Computed values

Li3Mn2Al3O8 in R-3m, No. 166 by r2SCAN+U → total spin moment per formula unit 0.00 μB
Ta2NbB6 in P6/mmm, No. 191 by r2SCAN meta-GGA → total magnetic moment 0.00 μB per formula unit
LiPt7 in Fm-3m, No. 225 by r2SCAN meta-GGA → net moment 0.00 μB/formula unit
SrRe2P2 in I4/mmm, No. 139 by DFT (PBE) → total spin moment 0.00 μB/formula unit
NbIrGe in Pnma, No. 62 by r2SCAN meta-GGA → total magnetic moment 0.00 μB/formula unit
CsMg4Sb2P in P4/mmm, No. 123 by r2SCAN+rVV10 → total magnetization 0.00 μB per formula unit
Ti6CN2 in P-31m by HISS (remark: doubtful; another spin order may be lower) → total magnetization per formula unit 1.82 μ_B
Sr2RuBO6 in Fm-3m, No. 225 by r2SCAN meta-GGA (remark: not the ground state) → net moment 3.00 μB/formula unit
La2IrAg in P2_1/m, No. 11 by r2SCAN meta-GGA → net magnetic moment 0.00 μB/formula unit
NaBeSb in P6_3/mmc, No. 194 by r2SCAN+rVV10 → total magnetization 0.00 μB per formula unit
NbRe2Se2Te4 in P3m1 by r2SCAN+rVV10 (remark: another spin order may be lower) → total magnetic moment 2.42 μB per formula unit
Fe6Al2SnSi3 in P3m1 by DFT (PBEsol) (remark: another spin order may be lower) → total magnetic moment 8.02 μB/formula unit
Tl2MoSe4 in P-62m, No. 189 by r2SCAN meta-GGA → total magnetization 0.00 μB per formula unit
Li2GeAs2 in C2/c by r2SCAN meta-GGA → total spin moment 0.00 μB/formula unit
Mg4ZnO5 in C2/m, No. 12 by r2SCAN meta-GGA → total spin moment 0.00 μB per formula unit
NaCuO in I4/mmm by r2SCAN meta-GGA → total magnetic moment 0.00 μB per formula unit